Calculated properties

compound & space group & case & functional & result \\
\hline
CaMg2ZnF8 & Cmmm & at 600 K & r2SCAN meta-GGA & κ$_{lat}$ 3.3 W/m·K; κ$_{lat}$ without phonon-isotope scattering 3.3 W/m·K; lattice thermal conductivity at a grain size of 100 nm 3.0 W/m·K; lattice component of thermal diffusivity 1.0 mm²/s; isochoric heat capacity Cv 3.24 MJ/(m³ K); heat-capacity-weighted phonon–phonon linewidth in per cent of frequency 7.1 \\
CdIn$_{4}$P$_{4}$Se & R3m & 300 K & r2SCAN+rVV10 & κ$_{lat}$ 13 W/m·K; κ$_{lat}$ without phonon-isotope scattering 13 W/m·K; lattice thermal conductivity at a grain size of 100 nm 5.9 W/m·K; lattice component of thermal diffusivity 8.6 mm²/s; isochoric heat capacity Cv 1.46 MJ/(m³ K); heat-capacity-weighted phonon–phonon linewidth in per cent of frequency 0.82 \\
Mo$_{2}$TeSe$_{3}$ & P3m1 & 600 K & r2SCAN+rVV10 & lattice thermal conductivity along the a axis 19 W/m·K; κ$_{L}$,b 19 W/m·K; c-axis lattice thermal conductivity 0.88 W/m·K \\
Hg2CdTe3 & Cc & at 300 K & r2SCAN+rVV10 & κ$_{lat}$ 0.53 W/m·K; κ$_{lat}$ without phonon-isotope scattering 0.53 W/m·K; lattice thermal conductivity at a grain size of 100 nm 0.41 W/m·K; lattice component of thermal diffusivity 0.45 mm²/s; isochoric heat capacity Cv 1.17 MJ/(m³ K); heat-capacity-weighted phonon–phonon linewidth in per cent of frequency 6.4 \\